ScFeCoSi2 (I-4m2), 57Fe Mössbauer spectrum by r²SCAN -> isomeric shift of Fe referred to alpha iron 0.06 mm/s, ΔEQ(Fe) 0.07 mm/s, principal component of the electric field gradient at the iron site 0.42 ×10²¹ V/m², Fe quadrupolar asymmetry parameter ηQ 0.00